1. β-tin(II) tetraborate, Sb<sub>Sn</sub> center: r2SCAN with HSE06 band edges (remark: further charges may be stable) zero-phonon line for hole capture in charge state 0 3.24 eV, reorganisation energy λ for hole capture by a centre of charge 0 1.13 eV, average phonon energy for hole capture in charge state 0 81 meV, Huang–Rhys factor (lower bound) for hole capture in the 0 charge state 13.8, classical barrier height E<sub>b</sub> for nonradiative h⁺ capture at q = 0 0.99 eV, emission maximum assuming radiative hole capture by a center of charge 0 2.12 eV
2. CaY<sub>2</sub>ZrO<sub>6</sub> (#146), Y<sub>Ca</sub> center: r2SCAN with HSE06 band edges zero-phonon line for hole capture in charge state 0 5.34 eV, reorganisation energy λ for hole capture by a centre of charge 0 1.00 eV, average phonon energy for hole capture in charge state 0 66 meV, Huang–Rhys factor (lower bound) for hole capture in the 0 charge state 15.2, classical barrier height E<sub>b</sub> for nonradiative h⁺ capture at q = 0 4.72 eV, emission maximum assuming radiative hole capture by a center of charge 0 4.34 eV
3. ferroelectric orthorhombic hafnium dioxide, Rh<sub>Hf</sub> center: r2SCAN with HSE06 band edges (remark: further charges may be stable) zero-phonon line for hole capture in charge state -2 3.65 eV, reorganisation energy λ for hole capture by a centre of charge -2 1.27 eV, average phonon energy for hole capture in charge state -2 50 meV, Huang–Rhys factor (lower bound) for hole capture in the -2 charge state 25.4, classical barrier height E<sub>b</sub> for nonradiative h⁺ capture at q = -2 1.11 eV, emission maximum assuming radiative hole capture by a center of charge -2 2.38 eV
4. MgCN<sub>2</sub> (magnesium carbodiimide) (#166), Mg<sub>i</sub> center: r2SCAN with HSE06 band edges ZPL position for electron capture by a center of charge +2 2.93 eV, lattice relaxation energy for electron capture by the +2 charge state 2.12 eV, average phonon energy ⟨ħω⟩ for electron trapping at a defect of charge +2 24 meV, Huang–Rhys factor S (lower bound, electron capture, q = +2) 89.9, classical electron capture barrier ΔE<sub>b</sub> (initial charge +2) 0.08 eV, emission maximum assuming radiative electron capture by a center of charge +2 0.81 eV
5. Zn<sub>8</sub>TeSe<sub>7</sub> (#216), v<sub>Se</sub> center, site 24g at 0.5 0.25 0.25: r2SCAN with HSE06 band edges (remark: further charges may be stable) ZPL position for electron capture by a center of charge +1 1.49 eV, lattice relaxation energy for electron capture by the +1 charge state 1.11 eV, average phonon energy ⟨ħω⟩ for electron trapping at a defect of charge +1 13 meV, Huang–Rhys factor S (lower bound, electron capture, q = +1) 86.8, classical electron capture barrier ΔE<sub>b</sub> (initial charge +1) 0.03 eV
6. wurtzite-derived Zn<sub>3</sub>WN<sub>4</sub>, C<sub>N</sub> center, site 4b at 0.24 0.67 0.62: r2SCAN with HSE06 band edges (remark: further charges may be stable) ZPL position for electron capture by a center of charge 0 2.78 eV, lattice relaxation energy for electron capture by the 0 charge state 0.34 eV, average phonon energy ⟨ħω⟩ for electron trapping at a defect of charge 0 67 meV, Huang–Rhys factor S (lower bound, electron capture, q = 0) 5.1, classical electron capture barrier ΔE<sub>b</sub> (initial charge 0) 4.36 eV, emission maximum assuming radiative electron capture by a center of charge 0 2.44 eV
7. beta-zinc diphosphide (#14), Si<sub>P</sub> center, site 4e at 0.08 0.74 0.89: HSE06 zero-phonon line for hole capture in charge state -1 0.91 eV, reorganisation energy λ for hole capture by a centre of charge -1 0.16 eV, average phonon energy for hole capture in charge state -1 36 meV, Huang–Rhys factor (lower bound) for hole capture in the -1 charge state 4.6, classical barrier height E<sub>b</sub> for nonradiative h⁺ capture at q = -1 0.85 eV, emission maximum assuming radiative hole capture by a center of charge -1 0.75 eV
8. NaCa<sub>2</sub>IO<sub>6</sub> (#14), O<sub>i</sub> center: r2SCAN with HSE06 band edges ZPL position for electron capture by a center of charge +1 3.49 eV, lattice relaxation energy for electron capture by the +1 charge state 1.08 eV, average phonon energy ⟨ħω⟩ for electron trapping at a defect of charge +1 66 meV, Huang–Rhys factor S (lower bound, electron capture, q = +1) 16.3, classical electron capture barrier ΔE<sub>b</sub> (initial charge +1) 1.35 eV, emission maximum assuming radiative electron capture by a center of charge +1 2.41 eV
9. CuNb<sub>13</sub>O<sub>33</sub> (#12), Nb<sub>Cu</sub> center: r2SCAN with HSE06 band edges (remark: further charges may be stable; By its imaginary polar vibration the perfect crystal would distort at 0 K, and these numbers are for the undistorted form) ZPL position for electron capture by a center of charge +4 1.02 eV, lattice relaxation energy for electron capture by the +4 charge state 0.75 eV, average phonon energy ⟨ħω⟩ for electron trapping at a defect of charge +4 61 meV, Huang–Rhys factor S (lower bound, electron capture, q = +4) 12.2, classical electron capture barrier ΔE<sub>b</sub> (initial charge +4) 0.02 eV
10. CaTa<sub>2</sub>O(P<sub>4</sub>O<sub>13</sub>)(P<sub>2</sub>O<sub>7</sub>) (#12), Ta<sub>Ca</sub> center: r2SCAN with HSE06 band edges (remark: further charges may be stable) zero-phonon line for hole capture in charge state +2 3.32 eV, reorganisation energy λ for hole capture by a centre of charge +2 0.94 eV, average phonon energy for hole capture in charge state +2 114 meV, Huang–Rhys factor (lower bound) for hole capture in the +2 charge state 8.2, classical barrier height E<sub>b</sub> for nonradiative h⁺ capture at q = +2 1.51 eV, emission maximum assuming radiative hole capture by a center of charge +2 2.38 eV
11. RbHSO<sub>4</sub> (rubidium hydrogen sulphate) (#7), Li<sub>i</sub> center: r2SCAN with HSE06 band edges (remark: further charges may be stable) zero-phonon line for hole capture in charge state 0 4.37 eV, reorganisation energy λ for hole capture by a centre of charge 0 3.96 eV, average phonon energy for hole capture in charge state 0 57 meV, classical barrier height E<sub>b</sub> for nonradiative h⁺ capture at q = 0 0.01 eV
12. Al<sub>2</sub>Sn(BO<sub>3</sub>)<sub>2</sub>F<sub>2</sub> (#141), Cl<sub>O</sub> center, site 32i at 0.1 0.13 0.72: r2SCAN with HSE06 band edges zero-phonon line for hole capture in charge state 0 3.65 eV, reorganisation energy λ for hole capture by a centre of charge 0 1.67 eV, average phonon energy for hole capture in charge state 0 54 meV, classical barrier height E<sub>b</sub> for nonradiative h⁺ capture at q = 0 0.58 eV, emission maximum assuming radiative hole capture by a center of charge 0 1.98 eV, full width at half maximum of the emission band at 300 K for hole capture at charge 0 0.80 eV
13. TaPtGa (#216), H<sub>i</sub> center: r2SCAN with HSE06 band edges zero-phonon line for hole capture in charge state -1 0.89 eV, reorganisation energy λ for hole capture by a centre of charge -1 0.12 eV, average phonon energy for hole capture in charge state -1 24 meV, Huang–Rhys factor (lower bound) for hole capture in the -1 charge state 4.9, classical barrier height E<sub>b</sub> for nonradiative h⁺ capture at q = -1 1.25 eV, emission maximum assuming radiative hole capture by a center of charge -1 0.77 eV
14. M'-yttrium orthotantalate, Y<sub>Ta</sub> center: r2SCAN with HSE06 band edges (remark: further charges may be stable) ZPL position for electron capture by a center of charge -1 4.00 eV, lattice relaxation energy for electron capture by the -1 charge state 1.12 eV, average phonon energy ⟨ħω⟩ for electron trapping at a defect of charge -1 53 meV, Huang–Rhys factor S (lower bound, electron capture, q = -1) 21.1, classical electron capture barrier ΔE<sub>b</sub> (initial charge -1) 1.86 eV, emission maximum assuming radiative electron capture by a center of charge -1 2.88 eV
15. CdInPS (#160), Mn<sub>In</sub> center: r2SCAN+rVV10 with HSE06 band edges (remark: further charges may be stable) ZPL position for electron capture by a center of charge 0 0.88 eV
16. 2H-molybdenum(IV) telluride, H<sub>i</sub> center: r2SCAN+rVV10 with HSE06 band edges zero-phonon line for hole capture in charge state 0 1.03 eV, full width at half maximum of the emission band at 300 K for hole capture at charge 0 0.23 eV